| Crystal | Symmetry | Theory | Result |
|---|---|---|---|
| Ca2Mn2O2SeS | Cm | r²SCAN | electron effective mass mn* (density of states) 0.82 m_0; effective density of states in the conduction band at 300 K 1.9e+19 cm⁻³; energy distance to the next-lowest conduction band with the same spin orientation 0.20 eV; mh 3.2 m_0; mdh* 4.2 m_0; Nv at 300 K 2.2e+20 cm⁻³ |
| potassium uranium titanium oxide K2UTiO6 | Fm-3m, No. 225 | r²SCAN | electron effective mass mn* (density of states) 47 m_0; effective density of states in the conduction band at 300 K 8.1e+21 cm⁻³; energy separation between the two lowest conduction bands 0.26 eV; mh 3.2 m_0; mdh* 21 m_0; Nv at 300 K 2.4e+21 cm⁻³ |